Simulation summary

KAl3GeSb2 (Pnnm) by HSE06 -> calculated Eg^dir 1.28 eV, bandgap calculated with spin–orbit coupling (SOC) 1.24 eV, mass density 3.87 g/cc, decomposition energy (negative if stable) 17 meV/atom
tetragonal Si3Ge2Sn (I-4m2), uniaxial [001] strain of -3.6% by vdW-DF3-opt2 -> volume 23.0 Å3/atom
Tl9GaTi3O12 (P21), (001) surface by r2SCAN -> surface ionization potential 5.01 eV
aluminium nitride (AlN), substitutional Hf on the Al site (Hf_Al) by r2SCAN -> (+/0) thermodynamic transition level above the valence band edge 4.33 eV, (0/-) thermodynamic transition level above the valence band edge 4.87 eV
LaRh (010) [Cmcm] deposited on Ba2BiSbO6 (11-20) [R-3] by r2SCAN+rVV10 -> shortest nearest-neighbor distance across the interface 2.12 angstrom, interfacial dipole -0.90 eV
IrBiS (P213), -3.6% uniaxial strain along [001] by r2SCAN -> total energy per atom referenced to zero strain 20.63 meV/atom, applied uniaxial stress (σ > 0 for tension) -9.400 GPa
MoP (0001) [P-6m2] deposited on PtSe2 (0001) [P-3m1] by r2SCAN+rVV10 -> work of separation 2.41 J m-2, shortest nearest-neighbor distance across the interface 2.42 angstrom, work function difference (MoP minus PtSe2) -0.72 eV
monoclinic ordered Sn2HgS1.5Te1.5 (Pm), under 2 GPa by HLE17 -> calculated energy band gap 0.90 eV
rhombohedral TaMo2Fe9 (R-3m) by r2SCAN -> calculated energy band gap 0.00 eV
Cr(110) on ScN(001) (rock salt structure) by r2SCAN+rVV10 with HSE06 band edges -> Schottky barrier height for electrons -0.58 eV
orthorhombic V3Co2Pt3 (Pmmm) by r2SCAN -> DOS at the Fermi level 0.71 per eV per atom
Mg6GaGe2 (Immm) by r2SCAN -> stiffness matrix element C11 99.7 GPa, stiffness matrix element C12 29.0 GPa, stiffness matrix element C13 26.0 GPa, stiffness matrix element C22 103 GPa, stiffness matrix element C23 24.9 GPa, stiffness matrix element C33 105 GPa